When Fe3Ir2Ga (space group Immm) is calculated with r2SCAN, the net moment is 9.67 μB/formula unit. We ran r2SCAN on Li7TmPt2 (space group R-3m) (remark: 4f moments left out) and found that its net moment is 0.00 μB/formula unit.